Calculated properties

magnesium silicide (Mg2Si) (Fm-3m, #225)
functional: MS2
conventional cell volume: 252.4 Å³
number of formula units Z: 4
volume per atom: 21.03 Å³

SnP (P-3m1)
functional: PBE+D3(BJ)
conventional cell volume: 101.8 Å³
number of formula units Z: 2

Hf2Ni (I4/mcm, #140)
functional: HSE06
conventional cell volume (Z = 4): 215.8 Å³

aluminum nitride (AlN) (Fm-3m, #225)
functional: r2SCAN+SOC
conventional cell volume (Z = 4): 65.68 Å³

BaSrNb2O6 (P4/mmm, #123)
functional: PBE
conventional cell volume (10 atoms): 136.6 Å³
volume per atom: 13.66 Å³

SrCo2Al9 (P6/mmm, #191)
functional: r2SCAN
conventional cell volume (12 atoms): 208.1 Å³

CaAu2(SO4)4 (C2/m, #12)
functional: r2SCAN
conventional cell volume (46 atoms): 659.6 Å³
volume per atom: 14.34 Å³

Sr2AgAs (R-3m, #166)
functional: HSE06
conventional cell volume (hexagonal axes, Z = 3): 422.7 Å³

Gd2Au2GaP (P-6m2, #187)
functional: PBEsol
conventional cell volume: 123.0 Å³
number of formula units Z: 1

NbMoO4 (I41md)
functional: r2SCAN+U
conventional cell volume (24 atoms): 288.5 Å³
volume per atom: 12.02 Å³

KScTe2 (P63/mmc, #194)
functional: LDA
conventional cell volume: 239.8 Å³
number of atoms in the cell: 8

Hf2ZrTiO8 (P-42m, #111)
functional: MACE-MPA-0 (machine-learned potential)
conventional cell volume: 132.5 Å³
number of formula units Z: 1

Y2TaNbO8 (C2, #5)
functional: PBEsol
conventional cell volume: 289.8 Å³
number of atoms in the cell: 24

BaCa4Te5 (C2/m, #12)
functional: PBEsol
conventional cell volume: 664.1 Å³
number of atoms in the cell: 20

1T-niobium ditelluride (P-3m1, #164)
functional: LDA
conventional cell volume (Z = 1): 74.35 Å³
volume per atom: 24.78 Å³

Ag2GaAlTe4 (I-4, #82)
functional: r2SCAN
conventional cell volume: 491.5 Å³
number of formula units Z: 2

germanium selenide (GeSe) (R-3m, #166)
functional: r2SCAN+rVV10
conventional cell volume (hexagonal axes): 284.8 Å³
number of formula units Z: 6
volume per atom: 23.73 Å³

KNa2Cl3 (Immm, #71)
functional: AM05
conventional cell volume (12 atoms): 314.2 Å³

MgZnHg4S6 (Cm, #8)
functional: r2SCAN
conventional cell volume (24 atoms): 582.4 Å³
volume per atom: 24.27 Å³

Ba8Sr6Ir (R-3, #148)
functional: r2SCAN+D3(BJ)-ATM
conventional cell volume (hexagonal axes): 2574 Å³
number of atoms in the cell: 45

NaTlZnS2 (C2/m, #12)
functional: LDA
conventional cell volume: 445.1 Å³
number of formula units Z: 4

Y7Hf (Fm-3m, #225)
functional: r2SCAN
conventional cell volume: 1019 Å³
number of atoms in the cell: 32

fcc aluminum
functional: PBEsol
conventional cell volume (4 atoms): 64.72 Å³
volume per atom: 16.18 Å³

Ba9Ni4Sn5O27 (R-3m, #166)
functional: r2SCAN
conventional cell volume (hexagonal axes, Z = 3): 1920 Å³

CuMg4As3 (P-6m2, #187)
functional: PET-OMAD-S (machine-learned potential)
conventional cell volume: 168.9 Å³
number of formula units Z: 1

CrGa4Ge (P2221)
functional: r2SCAN
conventional cell volume: 1344 Å³
number of formula units Z: 12
volume per atom: 18.67 Å³

TiVGe2 (Pmmm)
functional: r2SCAN
conventional cell volume: 60.36 Å³
number of formula units Z: 1

hexagonal-diamond Ge (P63/mmc)
functional: r2SCAN
conventional cell volume (4 atoms): 91.53 Å³

LiRuB (Fdd2, #43)
functional: r2SCAN
conventional cell volume (48 atoms): 574.1 Å³

RuCoNi2Si8 (R-3m, #166)
functional: PET-OMat-S (machine-learned potential)
conventional cell volume (hexagonal axes): 490.9 Å³
number of atoms in the cell: 36

SrMg2N2 (P-3m1, #164)
functional: PET-MAD-S 1.6 (machine-learned potential)
conventional cell volume (5 atoms): 72.08 Å³

Zr3Te2Se (R32, #155)
functional: HISS
conventional cell volume (hexagonal axes, Z = 3): 402.7 Å³